| formula | functional | vibrational entropy (50 K) [J/(mol K)] | vibrational entropy (100 K) [J/(mol K)] | vibrational entropy (200 K) [J/(mol K)] | vibrational entropy (298 K) [J/(mol K)] | vibrational entropy (600 K) [J/(mol K)] | vibrational entropy (1000 K) [J/(mol K)] |
|---|---|---|---|---|---|---|---|
| wurtzite-stannite Li$_{2}$CdGeS$_{4}$ | r²SCAN | 25.6 | 70.4 | 154.4 | 219.2 | 348.8 | 448.8 |